First-principles data

ZnInAsTe (space group R3m) was studied in HSE06, on the structure from r²SCANh, of the electrons alone, at long wavelengths, where its index of refraction calculated with HSE06 equals 3.070 and its HSE06 birefringence equals 0.041.